Calculated properties

| crystal | space group | method | E_f [eV atom⁻¹] |
|---|---|---|---|
| MgSb2 | I4/mcm | DFT (PBEsol) | -0.06 |